| Compound | Symmetry | lab value | Method | Result |
|---|---|---|---|---|
| PbCrO3 | Pm-3m | ordered moment 2.1 μB (cubic perovskite, for Cr) | r²SCAN | maximum local magnetic moment 1.85 μ_B; magnetization 0.41 T; absolute spin polarisation at the Fermi level 100 %; energy of the lowest non-ferromagnetic order relative to the ferromagnetic state 7 meV per magnetic atom |
| trigonal Ni2Fe2Tc2O9 | P-3c1 | - | r2SCAN+U | maximum local magnetic moment 3.88 μ_B; magnetization 0.00 T; energy of the lowest non-ferromagnetic order relative to the ferromagnetic state -177 meV per magnetic atom |